{"compound": "Cs2 F2 I4 Pb1", "space_group": "I4/mmm", "method": "r2SCAN meta-GGA", "mean electron effective mass [electron masses]": 0.44}
{"compound": "Ag1 Mg5 Rh1", "space_group": "P4/mmm", "method": "HSE06 hybrid DFT", "lowest optical phonon at the zone centre (negative if imaginary) [cm⁻¹]": 73.37}